DFT (r2SCAN) predicts that MnZn2 in P6/mmm, No. 191 has a Mn 3d orbital occupancy per atom of 5.7, a centroid of the occupied Mn 3d PDOS (EF = 0) of -3.14 eV, a Zn 3d orbital occupancy per atom of 10 and a centroid of the occupied Zn 3d PDOS (EF = 0) of -7.77 eV.
DFT (r2SCAN) gives Rb2Zr3OF12 in R-3m, No. 166 a Rb 4p orbital occupancy per atom of 6.0, a Rb 4p-band center vs. VBM (occupied states) of -6.70 eV, a Zr 4d orbital occupancy per atom of 1.5, a Zr 4d-band center vs. VBM (occupied states) of -3.12 eV, an O 2p orbital occupancy per atom of 4.9 and an O 2p-band center vs. VBM (occupied states) of -0.89 eV.
DFT (r2SCAN) gives Sc4GeTe2Se in P2/m, No. 10 a Sc 3d orbital occupancy per atom of 1.9, a centroid of the occupied Sc 3d PDOS (EF = 0) of -2.78 eV, a Ge 4s orbital occupancy per atom of 1.4, a centroid of the occupied Ge 4s PDOS (EF = 0) of -8.87 eV, a Ge 4p orbital occupancy per atom of 3.5 and a centroid of the occupied Ge 4p PDOS (EF = 0) of -2.33 eV.
r2SCAN+rVV10 gives (ClO2)NbF6 in Pmmn, No. 59 a Nb 4d orbital occupancy per atom of 2.2, a Nb 4d-band center vs. VBM (occupied states) of -2.91 eV, a Cl 3p orbital occupancy per atom of 2.6, a Cl 3p-band center vs. VBM (occupied states) of -6.44 eV, an O 2p orbital occupancy per atom of 4.3 and an O 2p-band center vs. VBM (occupied states) of -2.92 eV.
r2SCAN+rVV10 predicts that Sr6As2PCl3 in C2/m, No. 12 has a Cl 3p orbital occupancy per atom of 5.8 and a Cl 3p-band center vs. VBM (occupied states) of -5.05 eV.
DFT (r2SCAN) predicts that Cu2Au in Pnma has a Cu 3d orbital occupancy per atom of 9.8, a centroid of the occupied Cu 3d PDOS (EF = 0) of -2.65 eV, an Au 5d orbital occupancy per atom of 9.7 and a centroid of the occupied Au 5d PDOS (EF = 0) of -5.04 eV.
DFT (r2SCAN) predicts that Mg3Pd2PtGa3 in P-62m has a Pd 4d orbital occupancy per atom of 9.5, a centroid of the occupied Pd 4d PDOS (EF = 0) of -3.58 eV, a Pt 5d orbital occupancy per atom of 9.1, a centroid of the occupied Pt 5d PDOS (EF = 0) of -4.08 eV, a Ga 4s orbital occupancy per atom of 1.4 and a centroid of the occupied Ga 4s PDOS (EF = 0) of -6.61 eV.
DFT (r2SCAN) gives KBe2H5 in C2 a K 3p orbital occupancy per atom of 6.0, a K 3p-band center vs. VBM (occupied states) of -12.09 eV, a H 1s orbital occupancy per atom of 1.1 and a H 1s-band center vs. VBM (occupied states) of -2.37 eV.
DFT (r2SCAN) predicts that RbBiHgF6 in P312, No. 149 has a Rb 4p orbital occupancy per atom of 6.0, a Rb 4p-band center vs. VBM (occupied states) of -7.82 eV, a Bi 6s orbital occupancy per atom of 1.9, a Bi 6s-band center vs. VBM (occupied states) of -7.06 eV, a Bi 6p orbital occupancy per atom of 0.9 and a Bi 6p-band center vs. VBM (occupied states) of -3.74 eV.
DFT (r2SCAN) gives Sc2PdCuAl4 in Amm2 a Sc 3d orbital occupancy per atom of 1.9, a centroid of the occupied Sc 3d PDOS (EF = 0) of -1.94 eV, a Pd 4d orbital occupancy per atom of 9.3, a centroid of the occupied Pd 4d PDOS (EF = 0) of -4.37 eV, a Cu 3d orbital occupancy per atom of 9.7 and a centroid of the occupied Cu 3d PDOS (EF = 0) of -3.98 eV.
r2SCAN+U+rVV10 predicts that Na2PbVCl6 in R3 has a Pb 6s orbital occupancy per atom of 2.0, a Pb 6s-band center vs. VBM (occupied states) of -7.41 eV, a Pb 6p orbital occupancy per atom of 1.2, a V 3d orbital occupancy per atom of 3.6, a V 3d-band center vs. VBM (occupied states) of -0.87 eV and a Cl 3p orbital occupancy per atom of 5.6.
r2SCAN+rVV10 gives Rb6SnCl8 in R-3, No. 148 a Rb 4p orbital occupancy per atom of 6.0, a Rb 4p-band center vs. VBM (occupied states) of -9.69 eV, a Sn 5s orbital occupancy per atom of 1.9, a Sn 5s-band center vs. VBM (occupied states) of -4.35 eV, a Sn 5p orbital occupancy per atom of 1.4 and a Cl 3p orbital occupancy per atom of 5.7.